Calculations on La$_{2}$SnS$_{5}$ (space group Pbam) with r2SCAN + spin-orbit coupling (remark: The undoped crystal's own electrons and holes change the coefficient by 10 μV/K or more up to 10¹⁸ per cm³ at 300 K, up to 10¹⁹ at 600 K and up to 10²⁰ at 900 K, and the second set's often at heavier doping and lower temperature too. Those values, of which some even have their sign reversed, hang on the gap, and on giving electrons and holes the same relaxation time. r2SCAN usually makes a gap too narrow. HSE06 gives these bands a gap of 0.60 eV) yield a thermopower of the undoped material at 300 K assuming DOS-proportional scattering of -356 μV K⁻¹, a thermopower of the undoped material at 600 K assuming DOS-proportional scattering of -192 μV K⁻¹ and a thermopower of the undoped material at 900 K assuming DOS-proportional scattering of -137 μV K⁻¹.
With HSE06 + spin-orbit coupling, we obtain for WMo3Se4S4 (space group P3m1) a thermopower of the undoped material at 600 K assuming DOS-proportional scattering of -461 μV K⁻¹ and a thermopower of the undoped material at 900 K assuming DOS-proportional scattering of -372 μV K⁻¹.
With r2SCAN + spin-orbit coupling, we obtain for Hf$_{2}$ZrPt$_{4}$Sb$_{4}$ (space group I-42m) (remark: The undoped crystal's own electrons and holes change the coefficient by 10 μV/K or more up to 10¹⁸ per cm³ at 900 K, and the second set's often at heavier doping and lower temperature too. Those values hang on the gap, and on giving electrons and holes the same relaxation time. HSE06 gives these bands a gap of 1.33 eV) a thermopower of the undoped material at 600 K assuming DOS-proportional scattering of 52 μV K⁻¹ and a thermopower of the undoped material at 900 K assuming DOS-proportional scattering of 62 μV K⁻¹.
With HSE06, we obtain for In$_{7}$Te$_{10}$ (space group R32) a thermopower of the undoped material at 900 K assuming DOS-proportional scattering of -877 μV K⁻¹.
Calculations on NaCl-type yttrium monoarsenide with r2SCAN + spin-orbit coupling (remark: The undoped crystal's own electrons and holes change the coefficient by 10 μV/K or more up to 10²⁰ per cm³ at 300 K, up to 10²⁰ at 600 K and up to 10²¹ at 900 K, and the second set's often at heavier doping and lower temperature too. Those values, of which some even have their sign reversed, hang on the overlap, and on giving electrons and holes the same relaxation time. r2SCAN can close a real gap. HSE06 gives these bands no gap) yield a thermopower of the undoped material at 300 K assuming DOS-proportional scattering of -8 μV K⁻¹, a thermopower of the undoped material at 600 K assuming DOS-proportional scattering of -14 μV K⁻¹ and a thermopower of the undoped material at 900 K assuming DOS-proportional scattering of -16 μV K⁻¹.
Calculations on erniggliite (Tl$_{2}$SnAs$_{2}$S$_{6}$) with HSE06 + spin-orbit coupling yield a thermopower of the undoped material at 900 K assuming DOS-proportional scattering of -884 μV K⁻¹.
With HSE06 + spin-orbit coupling, we obtain for Ge7Si25 (space group P1) a thermopower of the undoped material at 600 K assuming DOS-proportional scattering of 14 μV K⁻¹ and a thermopower of the undoped material at 900 K assuming DOS-proportional scattering of 37 μV K⁻¹.
Calculations on PdB$_{2}$O$_{4}$ (space group I-42d) with r2SCAN + spin-orbit coupling (remark: The undoped crystal's own electrons and holes change the coefficient by 10 μV/K or more up to 10¹⁹ per cm³ at 900 K, and the second set's often at heavier doping and lower temperature too. Those values hang on the gap, and on giving electrons and holes the same relaxation time. r2SCAN usually makes a gap too narrow. HSE06 gives these bands a gap of 2.92 eV; The holes are so heavy that they may hop rather than move in bands, which the calculation assumes) yield a thermopower of the undoped material at 600 K assuming DOS-proportional scattering of -982 μV K⁻¹ and a thermopower of the undoped material at 900 K assuming DOS-proportional scattering of -665 μV K⁻¹.
Calculations on orthorhombic BaSi2 (space group Pnma) with HSE06 + spin-orbit coupling yield a thermopower of the undoped material at 600 K assuming DOS-proportional scattering of 352 μV K⁻¹ and a thermopower of the undoped material at 900 K assuming DOS-proportional scattering of 214 μV K⁻¹.
Calculations on Zn$_{7}$P$_{10}$ (space group Fdd2) with r2SCAN + spin-orbit coupling yield a thermopower of the undoped material at 900 K assuming DOS-proportional scattering of -730 μV K⁻¹.
Calculations on CaZnSn (space group P6$_{3}$/mmc) with HSE06 + spin-orbit coupling yield a thermopower of the undoped material at 300 K assuming DOS-proportional scattering of 11 μV K⁻¹, a thermopower of the undoped material at 600 K assuming DOS-proportional scattering of 42 μV K⁻¹ and a thermopower of the undoped material at 900 K assuming DOS-proportional scattering of 45 μV K⁻¹.
With HSE06 + spin-orbit coupling, we obtain for Y$_{2}$SnTe$_{4}$ (space group C2/m) a thermopower of the undoped material at 600 K assuming DOS-proportional scattering of 79 μV K⁻¹ and a thermopower of the undoped material at 900 K assuming DOS-proportional scattering of 53 μV K⁻¹.